With r2SCAN+rVV10, we obtain for La₇PtBr₁₂ (R3̄, no. 148) a formation energy of -2.0 eV per atom. With DFT-r2SCAN, we obtain for ErNiIn (P-62m) a formation energy of -0.6 eV per atom. With DFT-r2SCAN, we obtain for Ag₂ScGaS₄ (I4̄, no. 82) a formation energy of -1.0 eV per atom. Calculations on Co₆Al₅Ge (Cmmm, no. 65) with DFT-r2SCAN (remark: doubtful) yield a formation energy of -0.5 eV per atom. Calculations on KLiMgTe₂ (I4̄m2, no. 119) with DFT-PBEsol yield a formation energy of -1.0 eV per atom. With DFT-r2SCAN, we obtain for Ba4Cu3TiO9 (Pm-3n) a formation energy of -2.3 eV per atom. Calculations on GdYO₂ (P6₃/mmc, no. 194) with DFT-r2SCAN yield a formation energy of -3.1 eV per atom. With r2SCAN+U+rVV10, we obtain for CrRe₂O₈ (C2/m, no. 12) a formation energy of -1.8 eV per atom. Calculations on Sc₂HfZn (P4/mmm, no. 123) with DFT-r2SCAN yield a formation energy of -0.2 eV per atom. With r2SCAN+rVV10, we obtain for GeAsTe (Pnna, no. 52) a formation energy of 0.0 eV per atom. Calculations on Mg₂Si₂GeO₈ (C2, no. 5) with DFT-PBEsol yield a formation energy of -2.6 eV per atom. With DFT-r2SCAN, we obtain for Sr₁₂Ag₅In (Immm, no. 71) a formation energy of -0.2 eV per atom.